Computed values

hexagonal B5 Cu3 Pt9 (P-62m, hexagonal)
functional: r²SCAN
(ρλ)_max (worst transport axis): 66.8 ×10⁻¹⁶ Ω m²